First-principles data

Na3RhH4 (space group Cmcm) was studied in DFT-HSE06, where its calculated band gap equals 1.50 eV.

The (010) surface of OsZn15Sn16As24N8 (space group P1) was studied in DFT-r2SCAN, where its E_surf equals 0.69 J m⁻².

the amorphous Ta0.9In0.1O2.4/GaN insulator-semiconductor interface was studied in r²SCAN with hybrid band edges (remark: a learned potential made the glass; this method failed a lab check: barrier for electrons), where its conduction-band offset ΔEc (Ta0.9In0.1O2.4 relative to GaN) equals 1.313 eV.

Within r²SCAN+D3(BJ), Y2Ir2In (space group Immm) is found to have an electronic density of states near the Fermi level (within about 0.2 eV) of 0.627 states/eV per atom.